First-principles data

DFT-PBEsol predicts that Al3PAsSb (C222) has a unit-cell volume (24 atoms) of 576.1 Å³.

DFT-r2SCAN predicts that MgO6PtY2 (P21/c) has a unit cell volume of 229.8 Å³, a number of formula units Z of 2 and a volume per atom of 11.49 Å³.

optB88-vdW predicts that Ba3S7Ti2 (I4/mmm) has a unit-cell volume of 591.5 Å³ and a number of formula units Z of 2.

DFT-r2SCAN gives trigonal tellurium (P3121) a unit cell volume (3 atoms) of 108.5 Å³.

DFT-r2SCAN predicts that Cd2HgS2Se (Cmc21) has a unit cell volume of 641.1 Å³ and a number of formula units Z of 4.

SevenNet-0 (machine-learned potential) predicts that Al3CoNiW3 (P-62c) has a unit cell volume of 232.4 Å³ and a number of formula units Z of 2.

DFT-r2SCAN gives AlCaGe (P63/mmc) a unit cell volume (12 atoms) of 269.4 Å³.

DFT-r2SCAN predicts that La10In3As3 (P-62m) has a conventional cell volume (16 atoms) of 509.3 Å³.

r²SCAN+SOC predicts that AgAuCa2 (P4/mmm) has a unit-cell volume of 95.69 Å³, a number of formula units Z of 1 and a volume per atom of 23.92 Å³.

DFT (LDA) gives Mg2Pb2S5Sn (R3m) a unit-cell volume (hexagonal axes, 30 atoms) of 655.3 Å³.

rVV10 predicts that C10H12O8 (P-1) (remark: doubtful: the cell isn't fully relaxed) has a conventional cell volume (Z = 1) of 281.5 Å³.

DFT-HSE06 predicts that Rb4STe (R-3m) has a volume of the unit cell (hexagonal axes) of 820.0 Å³ and a number of atoms in the cell of 18.

DFT-PBEsol predicts that AgCuS4Sc2 (I-42m) has a unit cell volume (Z = 2) of 345.4 Å³ and a volume per atom of 21.59 Å³.

DFT-PBEsol predicts that Au2GeS2Se2Sr (P1) (remark: doubtful: it relaxed to a cell whose proportions differ from the given one's by over 8%) has a unit cell volume (Z = 2) of 398.9 Å³.

PET-OMat-S+D3(BJ) (machine-learned potential) gives In2SeTe (Cm) a unit cell volume (24 atoms) of 776.4 Å³ and a volume per atom of 32.35 Å³.

DFT-r2SCAN gives Mo4W5 (I4/mmm) a cell volume V (18 atoms) of 284.2 Å³.